Computed values

According to r2SCAN+rVV10, MnTa$_{2}$Se$_{2}$S$_{4}$ (Cc) has an E$_{hull}$ of 55 meV per atom, an E$_{coh}$ of 5.19 eV/atom, a density of states at the Fermi level of 0.52 per eV per atom, an unrenormalised electronic heat capacity coefficient of 11.07 mJ/(mol K²), a density of 6.52 g/cm^3 and a formation energy with SOC of -0.985 eV/atom.